formula & symmetry & case & functional & remark & result \\
\hline
non-crystalline Al22.5Si9.9Mg7.1O60.6 & - & - & r2SCAN+rVV10 & a learned potential made the glass; this method failed its lab check; its conductivities tend to be low & thermal conductivity at 300 K from Allen-Feldman theory 1.29 W/(m K); coefficient of thermal diffusivity at 300 K 0.558 mm²/s \\
In3AlN2As2 & P3m1, No. 156 & - & PBEsol & - & ΔH_f 0.05 eV atom⁻¹ \\
La5CoIn2 & Pbam, No. 55 & - & r2SCAN & - & maximum atomic magnetic moment μ_max 0.44 Bohr magnetons; spontaneous magnetization 0.00 T; Fermi-level spin polarization magnitude 0.00 %; magnetic energy difference ΔE = E_other − E_FM (lowest-energy other order) -5 meV per magnetic atom \\
Cs3ReH8 & I-42m, No. 121 & - & r2SCAN shifted to the HSE06 gap & - & refractive index perpendicular to the c axis at 589 nm 1.94; n_c(589 nm) 1.89 \\
PmTmCl3 & C2/m, No. 12 & - & HSE06 & 4f levels left out & theoretical E_gap 1.14 eV \\
MnIBr2 & Cm & - & r2SCAN+U+rVV10 & - & plasma energy 1.34 eV; √⟨v_F²⟩ 1.90 ×10⁵ m/s; λ × ρ_0 57.7 ×10⁻¹⁶ Ω m²; ħω_p,min 0.66 eV; largest intraband plasma frequency 1.64 eV; product of resistivity and electron mean free path along the most favourable axis 39.7 ×10⁻¹⁶ Ω m² \\
Sr3S2Se & P-3m1, No. 164 & - & B3LYP & - & theoretical direct gap E_g,dir 4.227 eV \\
DyMn12 & I-4m2, No. 119 & - & r2SCAN & - & imaginary part of the interband dielectric function at 0.5 eV 32; imaginary part of the interband dielectric function at 0.75 eV 42; imaginary part of the interband dielectric function at 1 eV 35; imaginary part of the interband dielectric function at 1.25 eV 33; imaginary part of the interband dielectric function at 1.5 eV 27; imaginary part of the interband dielectric function at 2 eV 17 \\
BaScAs & P4/nmm, No. 129 & - & r2SCAN+rVV10 & - & net magnetization 0.28 μB per atom \\
FeCrF5 & P-1, No. 2 & - & r2SCAN+U & - & width of the fully spin-polarized energy window below the VBM 1.17 eV; energy separation between the spin-up and spin-down conduction band minima 0.06 eV \\
Fe5Co4Ge & C2/m, No. 12 & - & r2SCAN & - & spontaneous magnetization 2.08 T; spin polarization at E_F 4 % \\
AuAlSn & P4/nmm, No. 129 & - & r2SCAN & - & imaginary part of the interband dielectric function at 0.5 eV 41; imaginary part of the interband dielectric function at 0.75 eV 38; imaginary part of the interband dielectric function at 1 eV 28; imaginary part of the interband dielectric function at 1.25 eV 28; imaginary part of the interband dielectric function at 1.5 eV 29; imaginary part of the interband dielectric function at 2 eV 33 \\
KTl2NpBr6 & P2_1/c, No. 14 & - & r2SCAN+U & - & avg. Bader charge (K) 0.85 e; avg. Bader charge (Tl) 0.72 e; avg. Bader charge (Np) 2.00 e; avg. Bader charge (Br) -0.71 e \\
MgPtIn & F-43m, No. 216 & - & r2SCAN & - & volume 21.0 Å^3/atom \\
RbHB2P2O9 & P2_1/c, No. 14 & temperature: 300 K & r2SCAN & - & lattice thermal conductivity (k_L) 1.4 W/(m K); phonon thermal conductivity of the isotopically pure crystal 1.4 W/(m K); lattice thermal conductivity at a crystallite size of 100 nm 1.3 W/(m K); lattice contribution to the thermal diffusivity 0.73 mm²/s; heat capacity at constant volume (C_v) 1.87 MJ/(m³ K) \\
Rh4Pt4In & I4/mmm, No. 139 & - & r2SCAN & - & EFG tensor eigenvalue V_zz for In 0.40 ×10²¹ V/m²; quadrupole asymmetry parameter for indium 0.00; magnitude of C_Q(In) 7.39 MHz; highest nuclear quadrupole resonance frequency of indium 1.23 MHz \\